DFT results

## tetragonal Sr₂CuAu₃Al₄ (P4̄m2, No. 115)
r²SCAN results
density: 7.50 g/cm³

## orthorhombic LiPbClF₂ (Cmcm, No. 63)
r²SCAN results
volume: 17.7 Å³/atom

## Ag2Se2O7 (P21/c)
r²SCAN results
formation energy: -0.48 eV/atom

## cubic HfCoNiGa (F4̄3m, No. 216)
r²SCAN results
volume: 13.8 Å³/atom

## tetragonal Mg₂Au₉Ag (P4/mmm, No. 123), Pb incorporated on the Mg sublattice (PbMg), 1 of 4 replaced
r²SCAN-L results
density of states within about 0.4 eV of the Fermi level: 0.303 states/eV per atom

## La2GeI2 (R-3m)
HSE06+SOC results
undoped conductivity over relaxation time (300 K): 4e-05 ×10¹⁸ per Ω m s
undoped conductivity over relaxation time (600 K): 0.045 ×10¹⁸ per Ω m s
undoped conductivity over relaxation time (900 K): 0.60 ×10¹⁸ per Ω m s

## alpha-quartz GeO₂, Mg incorporated on the Ge sublattice (MgGe)
PBE0 results
remark: the host may rearrange around Mg_Ge(0)
transition level above valence band (0/-1): 2.85 eV

## SrMg2InSn2 (P-3m1)
r²SCAN results
mean Bader basin volume (Sr): 21.8 Å³
mean Bader basin volume (Mg): 8.2 Å³
mean Bader basin volume (In): 30.4 Å³
mean Bader basin volume (Sn): 48.0 Å³

## orthorhombic Cu₂CdGeTe₂S₂ (Fmm2, No. 42)
r²SCAN results
mean Bader charge (Cu): 0.39 e
mean Bader charge (Cd): 0.76 e
mean Bader charge (Ge): 0.86 e
mean Bader charge (Te): -0.36 e
mean Bader charge (S): -0.84 e

## orthorhombic W₂VSi₂Ge (Cmmm, No. 65)
r²SCAN+D3(BJ) results
volume: 14.0 Å³/atom

## Ti2Rh2In (P4/mbm)
r²SCAN results
electrons per atom (filled shells, Ti 3d): 2.8
band centre from the Fermi level (filled shells, Ti 3d): -2.13 eV
electrons per atom (filled shells, Rh 4d): 8.3
band centre from the Fermi level (filled shells, Rh 4d): -2.98 eV
electrons per atom (filled shells, In 5s): 1.1
band centre from the Fermi level (filled shells, In 5s): -6.27 eV

## tetragonal ZrAu (P4/nmm, No. 129)
r²SCAN results
resistivity times mean free path along worst axis: 18.7 ×10⁻¹⁶ Ω m²